CuAu3Li16 in I4/m
functional: r2SCAN
atomic volume: 16 Å3/atom

BP0.762As0.238O4 in I-4, chemically disordered alloy
functional: r2SCAN
enthalpy of mixing: 2.2 meV/atom
mixing enthalpy interaction parameter: 0.072 eV per shared site
theoretical density: 3.00 g/cc
volume in excess of the Vegard's law prediction: 0.1 %

Ti3ZnAl2 in P4/mmm
functional: r2SCAN
ρλ figure of merit along the worst transport axis: 22.9 ×10⁻¹⁶ Ω m²
current spin polarisation P: 9 %

Yb2O2S in P-3m1, at 12 GPa
functional: SG4
atomic volume: 14 Å3/atom